Calculated properties

[DFT (r2SCAN)] Cu-Au-Al compound Cu2Au4Al (I4/mmm): E_hull = 22 meV/atom, E_coh per atom = 3.74 eV per atom, density of states at the Fermi level = 0.30 per eV per atom, unrenormalised electronic heat capacity coefficient = 4.90 mJ/(mol K²), crystal density = 13.65 g/cm³, formation energy with SOC = -0.164 eV per atom
[DFT (r2SCAN)] Mo4InGaC2 (molybdenum indium gallium carbide) (P-6m2): E_hull = 78 meV/atom, E_coh per atom = 5.45 eV per atom, density of states at the Fermi level = 0.58 per eV per atom, unrenormalised electronic heat capacity coefficient = 10.88 mJ/(mol K²), crystal density = 8.83 g/cm³
[r²SCAN+rVV10] Ba2SnTeS5 (Cmc2_1): E_hull = 90 meV/atom, E_coh per atom = 4.12 eV per atom, density of states at the Fermi level = 0.11 per eV per atom, unrenormalised electronic heat capacity coefficient = 2.34 mJ/(mol K²), crystal density = 4.51 g/cm³, formation energy with SOC = -1.255 eV per atom
[DFT (r2SCAN)] KSrNb2O6F (Immm): S_vib(50 K) = 21 J/(mol K), S_vib(100 K) = 73 J/(mol K), S_vib(200 K) = 176 J/(mol K), S_vib(298 K) = 256 J/(mol K), S_vib(600 K) = 425 J/(mol K), S_vib(1000 K) = 559 J/(mol K)
[DFT (r2SCAN)] PdSbO4 (I4_1md): E_hull = 0.0 meV/atom, E_coh per atom = 4.05 eV per atom, density of states at the Fermi level = 0.12 per eV per atom, unrenormalised electronic heat capacity coefficient = 1.62 mJ/(mol K²), crystal density = 6.99 g/cm³, formation energy with SOC = -1.048 eV per atom
[PBEsol+DMFT] NiTi2S4 (C2/m), at 2 GPa: Sommerfeld constant = 5.565 mJ/(mol K²)
[DFT (r2SCAN)] Ni-Ga-Al compound Ni2GaAl4 (R-3m): E_hull = 102 meV/atom, E_coh per atom = 4.15 eV per atom, density of states at the Fermi level = 0.41 per eV per atom, unrenormalised electronic heat capacity coefficient = 6.72 mJ/(mol K²), crystal density = 4.47 g/cm³
[DFT (r2SCAN)] LaRu2Al2B (P4/mmm): S_vib(50 K) = 10.8 J/(mol K), S_vib(100 K) = 42.6 J/(mol K), S_vib(200 K) = 104.4 J/(mol K), S_vib(298 K) = 152.4 J/(mol K), S_vib(600 K) = 248.4 J/(mol K), S_vib(1000 K) = 322.8 J/(mol K)
[r²SCAN+U] CoPtIrO6 (cobalt platinum iridium oxide) (P-31c): E_hull = 97 meV/atom, density of states at the Fermi level = 0.15 per eV per atom, unrenormalised electronic heat capacity coefficient = 3.24 mJ/(mol K²), crystal density = 9.19 g/cm³, formation energy with SOC = -0.873 eV per atom
[PBEsol+DMFT] Zr-Ni-Li-Ag compound Zr4Ni4LiAg (P4/m): Sommerfeld constant = 19.47 mJ/(mol K²)
[DFT (r2SCAN)] CaZrFe4Si4 (calcium zirconium iron silicide) (P4/mmm): E_hull = 32 meV/atom, E_coh per atom = 4.95 eV per atom, density of states at the Fermi level = 0.44 per eV per atom, unrenormalised electronic heat capacity coefficient = 10.3 mJ/(mol K²), crystal density = 5.17 g/cm³
[DFT (r2SCAN)] Y3Co8 (Im-3m): E_hull = 0.0 meV/atom, E_coh per atom = 4.70 eV per atom, density of states at the Fermi level = 0.51 per eV per atom, unrenormalised electronic heat capacity coefficient = 13.2 mJ/(mol K²), crystal density = 7.26 g/cm³